Computed values

compound; symmetry; system; method; remark; result
ZnPt2Y3; P4/mmm, tetragonal; on the lattice of Y3Co2Zn; PBEsol+SOC; -; density of states within about 0.2 eV of the Fermi level 0.661 states/eV per atom
AuPt2Hf; I4/mmm, tetragonal; -; HSE06; -; "density of states within about 0.2 eV of the Fermi level 0.234 states/eV per atom; mean Fermi velocity 8.298 10⁵ m/s; shear modulus (Hill average) 94.07 GPa; Young's modulus (Hill average) 247.0 GPa; elastic constant C11 295.3 GPa; elastic constant C12 180.8 GPa"
RhZr2Mg; P4mm, tetragonal; +0.5% uniaxial strain along [110]; PBEsol; -; "density of states within about 0.2 eV of the Fermi level 0.493 states/eV per atom; mean Fermi velocity 4.031 10⁵ m/s; energy relative to the unstrained cell 0.185 meV/atom; uniaxial stress, positive in tension 0.638 GPa"
Hf2MgB6; P6/mmm, hexagonal; -; HSE06; -; density of states within about 0.2 eV of the Fermi level 0.132 states/eV per atom
alpha-PtTi; -; +1.5% uniaxial strain along [010]; SG4; -; "density of states within about 0.2 eV of the Fermi level 1.060 states/eV per atom; mean Fermi velocity 3.071 10⁵ m/s; energy relative to the unstrained cell 3.474 meV/atom; uniaxial stress, positive in tension 4.889 GPa"
Ni3CuV4; Fmm2, orthorhombic; +1.5% biaxial strain in the (001) plane; TM; -; density of states within about 0.2 eV of the Fermi level 1.186 states/eV per atom
lithium ozonide (LiO3); Imm2, orthorhombic; +1.2% shear strain between [010] and [100]; vdW-DF-cx; -; "density of states within about 0.2 eV of the Fermi level 0.200 states/eV per atom; mean Fermi velocity 3.374 10⁵ m/s; energy relative to the unstrained cell 0.133 meV/atom; shear stress 0.369 GPa"
ZnAu2Ca2; -; thin film exposing the (100) face, about 11 Å thick (on the ordered crystal's own axes), with Y for the outermost Ca; r2SCAN; doubtful; density of states within about 0.2 eV of the Fermi level 0.584 states/eV per atom
Sn4Co; Ccce, orthorhombic; -; r2SCAN; -; density of states within about 0.2 eV of the Fermi level 0.373 states/eV per atom
MgNiSn2; Cmmm; -; GAM; -; "density of states within about 0.2 eV of the Fermi level 0.345 states/eV per atom; mean Fermi velocity 7.222 10⁵ m/s"
MoV2O6; P-31m, trigonal; -; PBEsol+U; -; "density of states within about 0.2 eV of the Fermi level 0.258 states/eV per atom; spin polarisation near the Fermi level 100 %; largest spin moment on one atom 1.280 μB"
Sb4AlP5; I-4m2, tetragonal; on the lattice of In4AlP5; r2SCAN; -; density of states within about 0.2 eV of the Fermi level 0.441 states/eV per atom
Y5SbBi4; I4/m; -; PBEsol; -; density of states within about 0.2 eV of the Fermi level 0.159 states/eV per atom
InRh2Np2; P4/mbm, tetragonal; -; rVV10; -; "density of states within about 0.2 eV of the Fermi level 1.890 states/eV per atom; spin polarisation near the Fermi level 67.43 %; largest spin moment on one atom 3.261 μB"
Cu3La4Ge; Pmm2, orthorhombic; +0.8% biaxial strain in the (001) plane; HISS; -; density of states within about 0.2 eV of the Fermi level 0.842 states/eV per atom
dititanium nitride (Ti2N); Pnnm, orthorhombic; on the lattice of Hf2N; r2SCAN; -; density of states within about 0.2 eV of the Fermi level 0.583 states/eV per atom
NbTaHfC2; Imm2, orthorhombic; -1% biaxial strain in the (001) plane; r2SCAN; -; "density of states within about 0.2 eV of the Fermi level 0.275 states/eV per atom; energy relative to the unstrained cell 4.695 meV/atom; mean in-plane stress, positive in tension -5.592 GPa"
InPtNiRu; F-43m, cubic; -; LDA; -; "density of states within about 0.2 eV of the Fermi level 1.529 states/eV per atom; mean Fermi velocity 1.508 10⁵ m/s; spin polarisation near the Fermi level -15.38 %; largest spin moment on one atom 0.535 μB"
NbZr3N4; R-3m, rhombohedral; -; r2SCAN+rVV10; -; density of states within about 0.2 eV of the Fermi level 0.362 states/eV per atom
ZrHf3; Pmm2, orthorhombic; -; SOGGA; -; "density of states within about 0.2 eV of the Fermi level 0.858 states/eV per atom; mean Fermi velocity 3.235 10⁵ m/s; Drude plasma energy (mean over directions) 4.010 eV; resistivity times mean free path, ρλ (mean over directions) 14.59 10⁻¹⁶ Ω m²"
Cr2LaSi2; I4/mmm, tetragonal; -; PBEsol; -; "density of states within about 0.2 eV of the Fermi level 0.502 states/eV per atom; largest spin moment on one atom 2.213 μB"
TaMo2; Fd-3m; -; r2SCAN; -; density of states within about 0.2 eV of the Fermi level 0.932 states/eV per atom
BaMg5Pt2; Immm; -; HISS; -; density of states within about 0.2 eV of the Fermi level 0.452 states/eV per atom
PtAg2SrGe; I4mm, tetragonal; -; LDA; -; density of states within about 0.2 eV of the Fermi level 0.436 states/eV per atom